First-principles data

1. Hf2Zr4Al3N3 (space group C2/c): r2SCAN unit cell volume 774.2 Å³, number of formula units Z 4, volume per atom 16.13 Å³
2. Ca2Fe2O5 (space group P4mm): r²SCAN+U unit cell volume 109.4 Å³, number of formula units Z 1